Computed values

TlI (thallous iodide) (space group Fm-3m) was studied in rev-vdW-DF2, where its cell volume V equals 341.8 Å³ and its number of atoms in the cell equals 8.
Within PET-OMat-S (machine-learned potential), NbMo (space group Cmm2) is found to have a cell volume V (Z = 6) of 203.5 Å³.
Co2ZnSi (space group P4/mmm) was studied in DFT-PBEsol, where its cell volume V (Z = 1) equals 43.22 Å³ and its volume per atom equals 10.81 Å³.
Within optB88-vdW, HfTe4 (space group P4/mcc) is found to have a cell volume V of 329.3 Å³ and a number of atoms in the cell of 10.
Within DFT (r2SCAN), Mg2SSe (space group P3m1) is found to have a cell volume V (4 atoms) of 97.30 Å³.
Al4InGaN2 (space group P-6m2) was studied in PET-OMat-S (machine-learned potential), where its cell volume V equals 112.2 Å³, its number of formula units Z equals 1 and its volume per atom equals 14.02 Å³.
zincblende mercuric selenide was studied in PBE+D3, where its cell volume V (Z = 4) equals 235.1 Å³ and its volume per atom equals 29.39 Å³.
Within PET-OMAD-S (machine-learned potential), MgPt6Pd (space group Fm-3m) is found to have a cell volume V of 476.3 Å³ and a number of formula units Z of 4.
HfZrCuZn (space group P4mm) was studied in DFT (r2SCAN), where its cell volume V equals 70.32 Å³ and its number of formula units Z equals 1.
TaMo3S8 (space group Pmm2) was studied in r²SCAN+D3(BJ), where its cell volume V (Z = 1) equals 218.3 Å³ and its volume per atom equals 18.19 Å³.
Within DFT (r2SCAN), BaPd4Tl2 (space group I4/mcm) is found to have a cell volume V of 605.1 Å³ and a number of atoms in the cell of 28.
Within PET-OMAD-S (machine-learned potential), Ag2GaBSe4 (space group I-4) is found to have a cell volume V (Z = 2) of 342.5 Å³.
ordered NiGe0.25Si0.75 (space group R3) was studied in MACE-MPA-0 (machine-learned potential), where its cell volume V (hexagonal axes, 24 atoms) equals 279.7 Å³ and its volume per atom equals 11.65 Å³.
Within DFT (r2SCAN), V2W4O17 (space group C2/m) is found to have a cell volume V (Z = 2) of 617.3 Å³.
Within SevenNet-0 (machine-learned potential), TiNi2Al (space group P63/mmc) is found to have a cell volume V of 107.2 Å³, a number of formula units Z of 2 and a volume per atom of 13.40 Å³.
Ba2MgInAu4Zn4 (space group C2/m) was studied in HISS, where its cell volume V (24 atoms) equals 556.2 Å³.